Simulation summary

hexagonal FeTe (P6₃/mmc, hexagonal) / MACE-MPA-0 (machine-learned potential) / unit cell volume 73.99 Å³ / number of formula units Z 2
rock-salt NZr / LDA / unit cell volume 92.46 Å³ / number of formula units Z 4
CaMn₄O₇ (C2/c, monoclinic) / PBE+U / unit cell volume 721.0 Å³ / number of formula units Z 4
YCu2AlSi (I4mm) / r²SCAN / unit cell volume 163.9 Å³ / number of atoms in the cell 10
ordered Hf₁.₅Zr₀.₅Sn (P-4m2, tetragonal) / SCAN+rVV10 / unit cell volume 130.4 Å³ / number of atoms in the cell 6
GeMn₆Zn (P-6m2, hexagonal) / MACE-MPA-0 (machine-learned potential) / unit cell volume (Z = 1) 97.51 Å³
Cs₂F₂₄K₆Rb₆Si₄Te₃ (I-4m2, tetragonal) / r²SCAN / unit cell volume (90 atoms) 2014 Å³
Cl₃CuH₄N (P-4m2, tetragonal) / r2SCAN+U / unit cell volume (9 atoms) 113.8 Å³ / volume per atom 12.64 Å³
Ba₂NbO₆Ti (Fm-3m, cubic) / GGA-PBEsol / unit cell volume 525.3 Å³ / number of formula units Z 4
NScZr₄ (C2/c, monoclinic) / r²SCAN / unit cell volume (24 atoms) 488.6 Å³
Ta₂TiW₅ (Pmm2, orthorhombic) / HSE / unit cell volume (Z = 1) 132.7 Å³ / volume per atom 16.59 Å³
BeGeAs2 (I-42d) / r²SCAN / unit cell volume 316.3 Å³ / number of atoms in the cell 16
Al₂Pt₃ (P6₃/mmc, hexagonal) / GGA-PBEsol / unit cell volume 325.7 Å³ / number of atoms in the cell 20
TaW3BeB3 (Pmm2) / r²SCAN / unit cell volume 86.32 Å³ / number of atoms in the cell 8
CuTeY₂ (R3m, rhombohedral) / LDA / unit cell volume (hexagonal axes) 299.7 Å³ / number of formula units Z 3
AlB2-type LuB2 (P6/mmm) / r²SCAN / unit cell volume (Z = 1) 33.33 Å³